Calculated properties

[MACE-MPA-0 (machine-learned potential)] La₃YO in No. 221: cell volume = 139.6 Å³, number of formula units Z = 1
[DFT-PBEsol] YbCo₂Ga₂ in No. 139: unit cell volume (10 atoms) = 155.3 Å³
[DFT (r2SCAN)] NaLi₃TiS₄ in No. 215: volume of the unit cell (Z = 1) = 205.9 Å³
[r2SCAN+U] SrFe₅OsO₁₁ in No. 62: conventional cell volume = 791.3 Å³, number of atoms in the cell = 72
[hybrid DFT (HSE06)] Ag2ZnSiS2Te2 in C2: cell volume V (32 atoms) = 815.8 Å³, volume per atom = 25.49 Å³
[mBEEF] In₃GaSb₂As₂ in No. 156: cell volume V (8 atoms) = 243.1 Å³
[DFT (r2SCAN)] ordered Ga₀.₇₅Al₀.₂₅P in No. 215: volume of the unit cell (8 atoms) = 162.8 Å³
[DFT (r2SCAN)] Ba₅Ca₂ in No. 15: unit cell volume = 1658 Å³, number of atoms in the cell = 28, volume per atom = 59.22 Å³
[DFT (r2SCAN)] TiIr3Al2 in P4/mmm: unit cell volume = 83.58 Å³, number of formula units Z = 1, volume per atom = 13.93 Å³
[DFT-PBEsol] Ca₂W₂N₅ in No. 12: volume of the unit cell (Z = 2) = 258.1 Å³, volume per atom = 14.34 Å³
[r2SCAN+rVV10] Li4SnSe4 in Pnma: volume of the unit cell (Z = 4) = 812.2 Å³
[MACE-MPA-0 (machine-learned potential)] zinc diphosphide in No. 33: volume of the unit cell (12 atoms) = 240.1 Å³
[r2SCAN+rVV10] LiGeB6 in Cmce: unit cell volume (Z = 8) = 576.6 Å³, volume per atom = 9.010 Å³
[DFT (r2SCAN)] ordered Hf₀.₅Zr₀.₅O₂ in No. 4: unit cell volume (12 atoms) = 139.6 Å³, volume per atom = 11.63 Å³
[DFT (r2SCAN)] CaNiCuSi in No. 187: conventional cell volume = 137.8 Å³, number of formula units Z = 2
[DFT (r2SCAN)] Ba₃Si₂As₄ in No. 15: volume of the unit cell (Z = 4) = 1106 Å³
[DFT-PBE] InAl₂AsP₂ in No. 8: unit cell volume (12 atoms) = 281.0 Å³, volume per atom = 23.41 Å³
[DFT-PBEsol] Sc₅RhAu₄ in No. 123: unit cell volume (Z = 1) = 183.6 Å³, volume per atom = 18.36 Å³
[DFT (r2SCAN)] potassium bismuth disulfide in No. 12: cell volume V (Z = 6) = 641.8 Å³
[r2SCAN+rVV10] RbNaPtTe₂ in No. 59: unit cell volume (10 atoms) = 305.0 Å³
[DFT (LDA)] ZrSi3C4 in P3m1: conventional cell volume = 92.97 Å³, number of formula units Z = 1
[DFT-PBEsol] Sr₂ZnS₃ in No. 62: unit cell volume (Z = 4) = 546.5 Å³, volume per atom = 22.77 Å³
[r2SCAN+U+rVV10] TlCu(SO₄)(OH) in No. 11: cell volume V (Z = 2) = 225.2 Å³
[r2SCAN+rVV10] nitrosyl hexafluorophosphate in No. 9: unit-cell volume = 411.5 Å³, number of atoms in the cell = 36